Simulation summary

Within r2SCAN meta-GGA, the 193Ir Mössbauer spectrum of NiIr2 [P-3m1] is found to have an isomeric shift of iridium referred to Ir metal of 0.39 mm/s.

The 193Ir Mössbauer spectrum of Ga1 Ir1 Ru1 V1 [F-43m] was studied in r2SCAN meta-GGA, where its isomeric shift of iridium referred to Ir metal equals 0.03 mm/s and its quadrupole splitting ΔEQ of Ir equals 0.00 mm/s.

The 193Ir Mössbauer spectrum of Ir1 Rh2 Ru1 Se8 [P2/m] was studied in r2SCAN meta-GGA, where its isomeric shift of iridium referred to Ir metal equals -0.71 mm/s.

Within r2SCAN meta-GGA, the 193Ir Mössbauer spectrum of Ca1 Ir1 La2 [R-3m] is found to have an isomeric shift of iridium referred to Ir metal of 3.82 mm/s.

Within r2SCAN meta-GGA, the 193Ir Mössbauer spectrum of Ta2Mn2Ir2GaAl [P-4m2] is found to have an isomeric shift of iridium referred to Ir metal of 0.76 mm/s.

The 193Ir Mössbauer spectrum of TlCoIrCl6 [C2] was studied in r2SCAN+rVV10, where its isomeric shift of iridium referred to Ir metal equals -1.94 mm/s.

The 193Ir Mössbauer spectrum of La5Ir2In2 [Cmce] was studied in r2SCAN meta-GGA, where its isomeric shift of iridium referred to Ir metal equals 2.50 mm/s.

The 193Ir Mössbauer spectrum of Ba1 Ga4 Ir2 Pd1 [R-3m] was studied in r2SCAN meta-GGA, where its isomeric shift of iridium referred to Ir metal equals 0.02 mm/s.